Simulation summary

1. Ti8N5 [P-4m2]: PBEsol+DMFT at 600 K, paramagnetic mass enhancement by DMFT 1.21, electronic heat capacity coefficient γ by DMFT, per formula unit 19.3 mJ/(mol K²), instantaneous local moment by DMFT 1.57 μB, lasting local moment by DMFT 0.18 μB, paramagnet's gap by DMFT 0.0 eV